Compound  Symmetry  Method  Remark  Result
Pd2AuHg  P4/mmm  r2SCAN  -  mass density 15.04 g/cm³; cohesive energy per atom 3.21 eV/atom; total density of states (TDOS) at EF 0.228 per eV per atom
amorphous Si65B35 oxynitride with 38% N  -  r2SCAN+rVV10  a learned potential made the glass  ρ 2.413 g/cm³; E-modulus 110.749 GPa; mean cationic coordination number ⟨CN⟩ 3.639; mean bond distance 1.599 Å; formation energy E_f -2.042 eV/atom
Ir1 Mg1  #194  r2SCAN  -  mass density 10.82 g/cm³; ΔE vs. competing phases 150 meV atom⁻¹; cohesive energy per atom 4.67 eV/atom; total density of states (TDOS) at EF 0.74 per eV per atom
K1 Mo3 O8  #15  r2SCAN+U  -  mass density 3.64 g/cm³; ΔE vs. competing phases 6 meV atom⁻¹